Computed values

| crystal | symmetry | case | functional | energy gap Eg of the band structure used, at the HSE06+SOC level [eV] |
|---|---|---|---|---|
| YVO2(SeO3)2 | P21/c | - | r²SCAN's bands fitted to HSE06's (with spin-orbit coupling) | 4.15 |
| SiTe2 | P21/c | temperature: 900, bands: hse06, carriers: electrons, doping: 19 | r²SCAN's bands fitted to HSE06's (with spin-orbit coupling) | 1.45 |
| Zn2TeS | I-42d | temperature: 300, bands: hse06, carriers: electrons, doping: 19 | r²SCAN's bands fitted to HSE06's (with spin-orbit coupling) | 2.30 |
| ZrCuTlSe3 | Cmcm, No. 63 | temperature: 600, bands: hse06, carriers: electrons, doping: 19 | r²SCAN's bands fitted to HSE06's (with spin-orbit coupling) | 0.98 |
| rocksalt magnesium monosulfide | Fm-3m, No. 225 | - | r²SCAN's bands fitted to HSE06's (with spin-orbit coupling) | 3.78 |
| In2AgAsTe2 | Cc, No. 9 | temperature: 600, bands: hse06, carriers: electrons, doping: 19 | r²SCAN's bands fitted to HSE06's (with spin-orbit coupling) | 0.50 |
| CuLaTeS | P21/c, No. 14 | - | r²SCAN's bands fitted to HSE06's (with spin-orbit coupling) | 0.85 |
| TlAgBi2Se4 | R-3m | temperature: 600, bands: hse06, carriers: electrons, doping: 19 | r²SCAN's bands fitted to HSE06's (with spin-orbit coupling) | 0.34 |